{"compound": "cadmium germanium nitride", "space_group": "Pna2_1, orthorhombic", "method": "r2SCAN", "⟨ε_static⟩": 11.3, "average polar phonon energy [meV]": 72, "average phonon energy [meV]": 47}